[r2SCAN+rVV10] Sr6RhSb2 (P-62m): volume = 34.6 Å³/atom
[HSE06+D3] C6Br4O6Ru2 (No. 12), +1.2% shear strain between [100] and [010]: calculated smallest direct gap = 3.589 eV, energy relative to the unstrained cell = 0.031 meV/atom, shear stress = 0.055 GPa